Computed values

Ga3N2As (P63mc) was studied in SevenNet-l3i5 (machine-learned potential), where its cell volume V (Z = 2) equals 176.3 Å³.

Within r2SCAN, MnCoSn4 (I422) (remark: not the ground state; doubtful) is found to have a unit-cell volume (Z = 2) of 235.4 Å³ and a volume per atom of 19.62 Å³.

Within PBEsol, Si5C3Ge2 (R3m) is found to have a unit cell volume (hexagonal axes) of 404.9 Å³ and a number of formula units Z of 3.

Within r2SCAN, Zn2Ni3Si (R-3m) is found to have a conventional cell volume (hexagonal axes) of 215.1 Å³ and a number of atoms in the cell of 18.

Be3InPSb2 (P-6m2) was studied in PBE, where its unit-cell volume equals 140.2 Å³ and its number of atoms in the cell equals 7.

Within HSE06, Sc3GaO6 (R-3) is found to have a unit cell volume (hexagonal axes) of 680.4 Å³ and a number of atoms in the cell of 60.

FrLaO2 (P63/mmc) was studied in r2SCAN, where its conventional cell volume (8 atoms) equals 175.0 Å³.

HfZr2S6 (P-3m1) was studied in PET-MAD-S 1.6 (machine-learned potential), where its volume of the unit cell (Z = 1) equals 174.2 Å³.

Within PET-OMAD-S+D3(BJ) (machine-learned potential), In2AlP2As (I-4m2) is found to have a unit cell volume (Z = 2) of 285.3 Å³ and a volume per atom of 23.78 Å³.

Within PBEsol, ScHf2Ru9 (R-3m) is found to have a cell volume (hexagonal axes) of 566.9 Å³ and a number of atoms in the cell of 36.

MgSnAsP (I212121) was studied in HSEsol, where its unit-cell volume equals 410.9 Å³ and its number of atoms in the cell equals 16.

Pd2PtAu2Ag (Amm2) was studied in PBEsol, where its volume of the unit cell (12 atoms) equals 189.0 Å³.